Calculations on SrRhH3 [Pm-3m] with linear response in PBEsol yield a λ of 0.18.
Calculations on rhombohedral GdBrF [R3m, no. 160] with r2SCAN+rVV10 yield a calculated E_gap of 0.9 eV.
Calculations on monoclinic CsNp2Se6 [C2/m, no. 12] with r2SCAN+rVV10 yield a mass density of 6.46 g/cm³, an energy relative to competing phases of -29 meV atom⁻¹, a cohesion energy of 4.38 eV/atom and a DOS(E_F) of 0.35 per eV per atom.
With PET-OMAD-S (machine-learned potential), we obtain for tetragonal AlBN2 [P-4m2, no. 115] an average volume per atom of 8 Å3/atom.
With HSE06, we obtain for rhombohedral Lu3CuO5 [R3m, no. 160] a calculated E_gap of 3.8 eV.
Calculations on rhombohedral LuBS3 [R-3c, no. 167] with PET-OMAD-S (machine-learned potential) yield a G_H of 22.62 GPa, an E_VRH of 60.61 GPa, a C11 of 106.5 GPa, a C12 of 54.97 GPa, a C13 of 48.39 GPa and a C33 of 69.32 GPa.
Calculations on hexagonal Ti2Pd3Pt3 [P63/mmc, no. 194] (wavelength: 633, thickness: 10) with r2SCAN yield a CIE 1976 a,b chroma of 2, a planar-surface α_s of 37 %, a visible light transmittance of a film 10 nm thick of 8 %, a hyperbolic window width ΔE of 0.00 eV and a ΔR between polarizations at 633 nm of 5 points.
In experiments on PbS (Fm-3m), the density is 7.61 g/cm³ (cubic) and a = 5.936 Å (cubic, 299 K). Calculations on galena (PbS) [Fm-3m] with PBEsol yield a mass density of 7.746 g/cm³, a mean NN distance of 2.949 Å, a unit cell dimension a of 5.898 Å and a mean distance d_avg of the 6 nearest atoms from the S site of 2.949 Å.